Task: estimate the r2SCAN result for the triclinic Bi6OsO12(01-1) surface in P-1, #2.
Answer: work function φ 3.81 eV

Task: estimate the r2SCAN result for BiWSbO6 in C2.
Answer: electron Fröhlich parameter α_e 3.31, electron polaron binding energy E_p 192 meV, hole Fröhlich coupling constant 3.68 and hole polaron stabilization energy 214 meV

Q: What does r2SCAN with HSE06 band edges give for an O self-interstitial (O_i) in trigonal ordered Ge0.5Si0.5O2 in P3_121, #152?
A: The charge-state transition level (0/+1) referenced to the VBM is 1.46 eV, the charge-state transition level (0/+1) under the CBM is 5.04 eV, the charge-state transition level (-1/0) referenced to the VBM is 3.59 eV, the charge-state transition level (-1/0) under the CBM is 2.92 eV, the charge-state transition level (-2/-1) referenced to the VBM is 4.14 eV and the charge-state transition level (-2/-1) under the CBM is 2.36 eV.

Q: What does r2SCAN give for Gd2Si2O7 in P21/c (at 600 K)?
A: The intragrain lattice thermal conductivity along a for a grain size of 100 nm is 1.5 W/mK, the κ_L along b in a single 100 nm grain is 1.7 W/mK and the c-axis lattice thermal conductivity of a single 100 nm grain is 1.7 W/mK.

Task: estimate the r2SCAN result for monoclinic SrMoO3 in C2/m, #12.
Answer: D(E) averaged from about 0.4 eV below to about 0.4 eV above E_F 0.380 states/eV per atom

Task: estimate the r2SCAN+rVV10 result for triclinic C12H32Cl2CuN4O8 in P-1, #2.
Answer: magnitude of the Cl quadrupole coupling constant 0.424 MHz and highest ν_NQR(Cl) 0.231 MHz

Task: estimate the r2SCAN + SOC result for holes in CdBeSe2 in I-42d.
Answer: S (900 K, doping 1e+18 cm⁻³) 687 μV/K, S (900 K, doping 1e+19 cm⁻³) 489 μV/K, S (900 K, doping 1e+20 cm⁻³) 297 μV/K and S (900 K, doping 1e+21 cm⁻³) 135 μV/K

Task: estimate the r2SCAN + SOC result for trigonal ZnIn2Se4 in P3m1, #156.
Answer: spin splitting of the valence band 0.00 meV and spin splitting of the conduction band 0.00 meV

Task: estimate the r2SCAN+U result for rhombohedral Cu2O3 in R-3c, #167.
Answer: MFP above which phonons contribute half of κ_L at 300 K from the Boltzmann transport equation with r²SCAN+U 95.6 nm, four-phonon contribution to the total scattering rate of heat-carrying phonons at 300 K (BTE, r2SCAN+U) 2.6 % and gain in phonon thermal conductivity at 300 K with a single isotope per element (r2SCAN with a Hubbard U) 1.7 %

Q: What does Boltzmann equation in PET-OMat, on a structure that the potential relaxed and DFT didn't give for orthorhombic BaLa2CuO5 in Pnma, #62 (temperature: 300)?
A: The orientationally averaged κ_ph at T = 300 K from the BTE with MLIP force constants is 1.27 W/mK, the highest principal lattice thermal conductivity at 300 K from the Peierls–Boltzmann equation with a machine-learned force field is 1.51 W/mK, the MLIP-BTE phonon thermal conductivity at 300 K, minimised over all directions is 1.01 W/mK, the κ_L,max/κ_L,min at 300 K (MLIP, BTE) is 1.50, the directionally averaged lattice thermal conductivity κ_L of the isotopically pure crystal at 300 K from the phonon BTE with an ML potential is 1.27 W/mK and the average phonon broadening relative to mode frequency at 300 K from the BTE with a machine-learning force field is 5.64 %.

Q: What does r2SCAN give for monoclinic Fe3NiPt2 in C2/m, #12?
A: The μ_0M_s is 1.55 T and the spin polarization at E_F is -48 %.

Task: estimate the r2SCAN result for the (110) surface of Ni2NbSn in Fm-3m (no spin).
Answer: surface energy σ 1.45 J/m^2